Computed values

PtS<sub>2</sub>/MoTe<sub>2</sub> van der Waals heterostructure by HSE06 with r2SCAN's spin-orbit shift → calculated bandgap of MoTe<sub>2</sub> 1.37 eV, calculated bandgap of PtS<sub>2</sub> 2.62 eV
PbI<sub>2</sub>/GeH van der Waals heterostructure by HSE06 with r2SCAN's spin-orbit shift → calculated bandgap of GeH 1.95 eV, calculated bandgap of PbI<sub>2</sub> 2.54 eV
LaOCl/HfNCl van der Waals heterostructure by HSE06 with r2SCAN's spin-orbit shift → calculated bandgap of HfNCl 3.37 eV, calculated bandgap of LaOCl 5.90 eV
PtS<sub>2</sub>/ZrNBr van der Waals heterostructure by HSE06 with r2SCAN's spin-orbit shift → calculated bandgap of ZrNBr 2.579 eV, calculated bandgap of PtS<sub>2</sub> 2.621 eV
BiOCl/In2Se3-oct van der Waals heterostructure by HSE06 with r2SCAN's spin-orbit shift → calculated bandgap of In<sub>2</sub>Se<sub>3</sub>-oct 1.50 eV, calculated bandgap of BiOCl 3.51 eV
PtTeSe/MoTeSe van der Waals heterostructure by HSE06 with r2SCAN's spin-orbit shift → calculated bandgap of MoTeSe 1.59 eV, calculated bandgap of PtTeSe 1.13 eV
MgI<sub>2</sub>/MoSTe van der Waals heterostructure by HSE06 with r2SCAN's spin-orbit shift → calculated bandgap of MoSTe 1.49 eV, calculated bandgap of MgI<sub>2</sub> 4.25 eV
BiTeBr/HfS<sub>3</sub> van der Waals heterostructure by HSE06 with r2SCAN's spin-orbit shift → calculated bandgap of HfS<sub>3</sub> 1.94 eV, calculated bandgap of BiTeBr 1.41 eV
SnS2 on TiNBr by HSE06 with r2SCAN's spin-orbit shift → calculated bandgap of TiNBr 1.597 eV, calculated bandgap of SnS<sub>2</sub> 2.457 eV
MoTe<sub>2</sub>/PdS<sub>2</sub> van der Waals heterostructure by HSE06 with r2SCAN's spin-orbit shift → calculated bandgap of PdS<sub>2</sub> 2.21 eV, calculated bandgap of MoTe<sub>2</sub> 1.37 eV
WSTe/MoSTe van der Waals heterostructure by HSE06 with r2SCAN's spin-orbit shift → calculated bandgap of MoSTe 1.49 eV, calculated bandgap of WSTe 1.65 eV
WSe<sub>2</sub>/HfSe<sub>2</sub> van der Waals heterostructure by HSE06 with r2SCAN's spin-orbit shift → calculated bandgap of HfSe<sub>2</sub> 1.13 eV, calculated bandgap of WSe<sub>2</sub> 1.72 eV
HfNCl on PtSe2 by HSE06 with r2SCAN's spin-orbit shift → calculated bandgap of PtSe<sub>2</sub> 1.741 eV, calculated bandgap of HfNCl 3.373 eV
PbFI/SnS<sub>2</sub> van der Waals heterostructure by HSE06 with r2SCAN's spin-orbit shift → calculated bandgap of SnS<sub>2</sub> 2.46 eV, calculated bandgap of PbFI 2.77 eV
PtS<sub>2</sub>/Mo<sub>0.75</sub>W<sub>0.25</sub>Se<sub>2</sub> van der Waals heterostructure by HSE06 with r2SCAN's spin-orbit shift → calculated bandgap of Mo<sub>0.75</sub>W<sub>0.25</sub>Se<sub>2</sub> 1.776 eV, calculated bandgap of PtS<sub>2</sub> 2.621 eV
SnSe<sub>2</sub>/HfS<sub>3</sub> van der Waals heterostructure by HSE06 with r2SCAN's spin-orbit shift → calculated bandgap of HfS<sub>3</sub> 1.937 eV, calculated bandgap of SnSe<sub>2</sub> 1.452 eV